DFT results

Calculations on neutral Sn_{In} (site 1 of 3) in Ag₃In₄SnSr₂ (space group P4̄m2) (30-atom cell) with r2SCAN+SOC yield a density of states within about 0.4 eV of the Fermi energy of 0.368 states/eV per atom.
Calculations on Co substituting for Sb in Cu3SbSe4 (space group I-42m) (1 in 4) with r2SCAN yield a density of states within about 0.4 eV of the Fermi energy of 0.467 states/eV per atom, a DOS spin polarization near E_F of 2.01 %, a cell spin magnetic moment of 1.446 Bohr magnetons and a maximum atom-resolved spin moment of 2.080 Bohr magnetons.